CaTaN2 [R-3m]; r2SCAN, for the best-conducting or the mean polarisation; photon energy at which transitions between bands give an ε2 of 1 for the best-conducting or the mean polarisation: 0.61 eV; energy of the lowest plasmon for the best-conducting or the mean polarisation: 1.94 eV